First-principles data

| Formula | Space group | Case | Functional | Schottky barrier EC − EF at the junction with GaN(101̄0) (r2SCAN+rVV10, HSE06-corrected band edges) [eV] | p-type Schottky barrier height on GaN(101̄0) (r2SCAN+rVV10 with HSE06 band edges) [eV] |
|---|---|---|---|---|---|
| SnInPd | #69 | - | r2SCAN+rVV10 with HSE06's edges | 1.73 | 1.52 |
| ZrHfSc | #63 | partner: GaN(10-10), face: (0 1 0) | r2SCAN+rVV10 with HSE06's edges | 0.84 | 2.40 |